Calculated properties

PbGe₇ (P3m1)
functional: PET-MAD-S 1.6 (machine-learned potential)
unit cell volume (Z = 1): 202.3 Å³

WSiC2 (P63mc)
functional: PET-OMat-S (machine-learned potential)
unit cell volume (Z = 2): 93.75 Å³

Bi₅ScO₉ (Cm)
functional: r2SCAN+rVV10
unit cell volume: 477.0 Å³
number of atoms in the cell: 30
volume per atom: 15.90 Å³

ordered Tl₃Te₁.₅S₀.₅ (C2/m)
functional: r2SCAN+rVV10
unit cell volume: 646.6 Å³
number of atoms in the cell: 20